First-principles data

Q: What does r²SCAN+rVV10 give for monoclinic Cs6Au2ClF3 [C2/m, monoclinic]?
A: The shortest Cs–F bond length is 2.82 angstrom, the minimum Au–Au interatomic distance is 2.89 angstrom and the shortest Cs–Cl bond length is 3.38 angstrom.

Task: estimate the HSE06 result for rhombohedral UGeCl6 [R-3, rhombohedral].
Answer: calculated energy band gap 2.4 eV

Task: estimate the r2SCAN result for scheelite-type barium tungsten oxide.
Answer: Poisson's ratio (polycrystalline average) 0.319, elastic constant C11 99.1 GPa, elastic constant C12 57.8 GPa, elastic constant C13 44.5 GPa, elastic constant C33 85.6 GPa and elastic constant C66 36.0 GPa

Q: What does r²SCAN+rVV10 give for monoclinic (I2)(AsF6) [C2/m, monoclinic]?
A: The mean Bader effective charge QB of As is 3.26 e, the mean Bader effective charge QB of I is 0.48 e and the mean Bader effective charge QB of F is -0.70 e.

Q: What does PET-MAD-S 1.6 (machine-learned potential) give for tetragonal NbRu4Al3 [I4/mmm, tetragonal]?
A: The compression modulus is 201 GPa.

Q: What does r2SCAN give for monoclinic MgCoGa2 [P2_1/c, monoclinic]?
A: The magnitude of the Co quadrupole coupling constant is 17.6 MHz and the position of the highest-frequency peak in the cobalt NQR spectrum is 3.72 MHz.

Task: estimate the HSE06 + SOC result for holes in tetragonal ordered Hg0.4Cd0.4Zn0.2Te [I-4m2, tetragonal].
Answer: Seebeck coefficient at 600 K and a carrier concentration of 1e+18 cm⁻³ 522 μV K⁻¹, Seebeck coefficient at 600 K and a carrier concentration of 1e+19 cm⁻³ 332 μV K⁻¹, Seebeck coefficient at 600 K and a carrier concentration of 1e+20 cm⁻³ 157 μV K⁻¹ and Seebeck coefficient at 600 K and a carrier concentration of 1e+21 cm⁻³ 52 μV K⁻¹

Q: What does r²SCAN+U give for a neutral vacancy on the antimony sublattice in stibivanite-2O (VSb2O5) (Sb-rich limit)?
A: The change in net magnetic moment is 1 Bohr magnetons.

Task: estimate the r²SCAN+U result for FeTiO3F [Pc].
Answer: G 77 GPa and elastic modulus (E) 202 GPa

Task: estimate the r2SCAN result for rhombohedral NaDyS2 [R-3m, rhombohedral].
Answer: electron Fröhlich coupling constant 1.89, binding energy of the electron polaron 73 meV, polaron-renormalized electron effective mass 0.80 m₀, hole–LO-phonon Fröhlich coupling αh 2.27, hole-polaron binding energy Eb 88 meV and m_pol (holes) 1.5 m₀

Q: What does r2SCAN give for monoclinic Ir2Rh2Cu [Cm, monoclinic]?
A: The volume is 14 Å3/atom.

Task: estimate the r2SCAN result for monoclinic Na2BeSiO4 [P2_1/c, monoclinic].
Answer: compression modulus 94 GPa